- hexagonal ordered MoSe1.5S0.5 in P-6m2: r2SCAN+rVV10 and r2SCAN hole Fröhlich parameter αh 0.028, hole polaron stabilization energy 1.0 meV, hole-polaron mass m_pol 0.87 mₑ